Simulation summary

At the r2SCAN meta-GGA level, Fe2Rh3 (space group I4/mmm) shows a nearest neighbours (Fe–Rh) of 2.53 Å.

At the r2SCAN meta-GGA level, Sc2PdCu2 (space group P4/mbm) shows a nearest neighbours (Cu–Cu) of 2.39 Å, a nearest neighbours (Sc–Cu) of 2.61 Å and a nearest neighbours (Pd–Cu) of 2.74 Å.